crystal, symmetry, case, theory, HSE06 electron effective mass along the lightest direction [mₑ], maximum eigenvalue of the electron effective mass tensor at the HSE06 level [mₑ], assured DOS mass md* for electrons from HSE06 [mₑ], n-type Fermi surface complexity factor Nv*K* from HSE06, assured n-type complexity factor calculated with the HSE06 hybrid functional, smallest HSE06 direct gap between the first and second conduction bands near the band edge [eV]
mercury telluride, Pnma, carriers: electrons, HSE06, 0.12, 0.91, 0.83, 7, 7, 0.03